First-principles data

[r²SCAN+U+rVV10 shifted to the HSE06 gap] Tl₃Mn₂SnBr₉ (space group No. 164): zero-frequency electronic refractive index = 2.14, high-frequency dielectric constant = 4.57, n(589 nm) = 2.25, birefringence Δn at long wavelengths = 0.035, 589 nm birefringence = 0.040, νd = 13
[r²SCAN+rVV10 shifted to the HSE06 gap] C8H14I2N2 (space group Cmce): zero-frequency electronic refractive index = 1.88, high-frequency dielectric constant = 3.55, n(589 nm) = 2.07, birefringence Δn at long wavelengths = 0.223, 589 nm birefringence = 0.266, direct absorption edge (α = 1 μm⁻¹) = 1.76 eV
[r²SCAN+rVV10 shifted to the HSE06 gap] La₂SbN (space group No. 62): zero-frequency electronic refractive index = 3.54, high-frequency dielectric constant = 12.5, n(589 nm) = 4.02, birefringence Δn at long wavelengths = 0.733, 589 nm birefringence = 0.389, direct absorption edge (α = 1 μm⁻¹) = 0.57 eV
[r²SCAN+rVV10 shifted to the HSE06 gap] RbInBr₆ (space group No. 1): zero-frequency electronic refractive index = 1.98, high-frequency dielectric constant = 3.94, n(589 nm) = 2.13, birefringence Δn at long wavelengths = 0.628, 589 nm birefringence = 0.895, direct absorption edge (α = 1 μm⁻¹) = 3.24 eV
[r²SCAN shifted to the HSE06 gap] Li₂CuInF₈ (space group No. 65): zero-frequency electronic refractive index = 1.57, high-frequency dielectric constant = 2.48, n(589 nm) = 1.61, birefringence Δn at long wavelengths = 0.089, 589 nm birefringence = 0.108, νd = 22
[r²SCAN+rVV10 shifted to the HSE06 gap] C₁₄H₁₅BrClN₃O₃ (space group No. 2): zero-frequency electronic refractive index = 1.90, high-frequency dielectric constant = 3.63, n(589 nm) = 1.67, birefringence Δn at long wavelengths = 0.668, 589 nm birefringence = 0.664, direct absorption edge (α = 1 μm⁻¹) = 1.84 eV
[r²SCAN+rVV10 shifted to the HSE06 gap] FrCmTe₂ (space group No. 194): zero-frequency electronic refractive index = 2.55, high-frequency dielectric constant = 6.48, n(589 nm) = 2.94, birefringence Δn at long wavelengths = 0.121, 589 nm birefringence = 0.363, direct absorption edge (α = 1 μm⁻¹) = 2.16 eV
[r²SCAN+U+rVV10 shifted to the HSE06 gap] RbIn₂TiI₆ (space group No. 1): zero-frequency electronic refractive index = 2.28, high-frequency dielectric constant = 5.22, n(589 nm) = 2.38, birefringence Δn at long wavelengths = 0.120, 589 nm birefringence = 0.419, direct absorption edge (α = 1 μm⁻¹) = 1.73 eV
[r²SCAN+U shifted to the HSE06 gap] CrTa₂O₅N (space group No. 31): zero-frequency electronic refractive index = 2.36, high-frequency dielectric constant = 5.58, n(589 nm) = 2.46, birefringence Δn at long wavelengths = 0.251, 589 nm birefringence = 0.290, νd = 19
[r²SCAN shifted to the HSE06 gap] Rb₂PbHf₃O₈ (space group No. 160): zero-frequency electronic refractive index = 1.91, high-frequency dielectric constant = 3.63, n(589 nm) = 1.95, birefringence Δn at long wavelengths = 0.118, 589 nm birefringence = 0.128, νd = 31
[r²SCAN+U shifted to the HSE06 gap] CoRh₂O₄ (space group No. 227): zero-frequency electronic refractive index = 2.53, high-frequency dielectric constant = 6.42, n(589 nm) = 2.72, direct absorption edge (α = 1 μm⁻¹) = 2.75 eV, calculated optical absorption onset relative to Eg = 0.03 eV, direct absorption edge (α = 10 μm⁻¹) = 2.90 eV
[r²SCAN+rVV10 shifted to the HSE06 gap] C₆H₇ClN₂O₂ (space group No. 2): zero-frequency electronic refractive index = 1.77, high-frequency dielectric constant = 3.13, n(589 nm) = 1.83, birefringence Δn at long wavelengths = 0.505, 589 nm birefringence = 0.590, νd = 17